Computed values

r2SCAN run on half-Heusler LiZnAs in F-43m finished: conventional cell volume = 201.2 Å³, number of atoms in the cell = 12, volume per atom = 16.77 Å³
r2SCAN run on Sb2O3F3 in R32 finished: conventional cell volume (hexagonal axes) = 346.6 Å³, number of atoms in the cell = 24
r²SCAN+rVV10 run on MoI2 in Cmce finished: conventional cell volume = 2526 Å³, number of atoms in the cell = 72, volume per atom = 35.09 Å³
r2SCAN run on CaPtSi3 in I4mm finished: conventional cell volume = 175.8 Å³, number of atoms in the cell = 10
PBEsol run on AuNiS2 in P2/c finished: conventional cell volume (Z = 2) = 131.2 Å³
r2SCAN run on ZrCoZn in Imma finished: conventional cell volume (Z = 4) = 183.5 Å³, volume per atom = 15.29 Å³
HSE06 run on Na4OI2 in I4/mmm finished: conventional cell volume = 347.9 Å³, number of formula units Z = 2
PBEsol run on Hf4NiAl in I422 finished: conventional cell volume = 221.0 Å³, number of atoms in the cell = 12
r2SCAN run on LiFe6PtN2 in Immm finished: conventional cell volume (20 atoms) = 222.4 Å³
r2SCAN run on ZrTi2C in I4/mmm finished: conventional cell volume (8 atoms) = 126.9 Å³, volume per atom = 15.86 Å³
r2SCAN run on IrCuSn4 in P4/mmm finished: conventional cell volume = 130.0 Å³, number of formula units Z = 1
TM run on Ti6In2Se in Fm-3m finished: conventional cell volume = 668.3 Å³, number of atoms in the cell = 36, volume per atom = 18.56 Å³
BLYP run on pyrite-type SiP2 in Pa-3 finished: conventional cell volume (Z = 4) = 202.2 Å³, volume per atom = 16.85 Å³
PET-OMAD-S (machine-learned potential) run on TiVCo2 in Pmm2 finished: conventional cell volume (Z = 1) = 47.86 Å³
r²SCAN+rVV10 run on NbRu3Co2 in P-6m2 finished: conventional cell volume (6 atoms) = 79.97 Å³
SevenNet-l3i5 (machine-learned potential) run on Mg2Pd in I4/mcm finished: conventional cell volume = 230.2 Å³, number of formula units Z = 4